Simulation summary

r2SCAN+U gives Mg2ZnMnO4 in I-42m, #121 a mean on site force constant (Mg) of 213 N/m, a mean on site force constant (Zn) of 172 N/m, a mean on site force constant (Mn) of 174 N/m and a mean on site force constant (O) of 199 N/m.

r2SCAN gives Er4YAl15 in R-3m, #166 a mean on site force constant (Er) of 180 N/m, a mean on site force constant (Y) of 169 N/m and a mean on site force constant (Al) of 96 N/m.

r2SCAN gives diamond (C) a mean on site force constant (C) of 740 N/m.

r2SCAN predicts that RuSb in Pnma, #62 has a mean on site force constant (Ru) of 158 N/m and a mean on site force constant (Sb) of 177 N/m.

r2SCAN+rVV10 predicts that InSe in Pnnm, #58 has a mean on site force constant (In) of 107 N/m and a mean on site force constant (Se) of 107 N/m.

r2SCAN+rVV10 predicts that o'-P2O5 in Pnma has a mean on site force constant (P) of 1021 N/m and a mean on site force constant (O) of 434 N/m.

r2SCAN predicts that CuInSeS in R3m, #160 has a mean on site force constant (Cu) of 63 N/m, a mean on site force constant (In) of 125 N/m, a mean on site force constant (Se) of 134 N/m and a mean on site force constant (S) of 113 N/m.

r2SCAN+rVV10 gives AlAsS3 in C2/m a mean on site force constant (Al) of 180 N/m, a mean on site force constant (As) of 183 N/m and a mean on site force constant (S) of 142 N/m.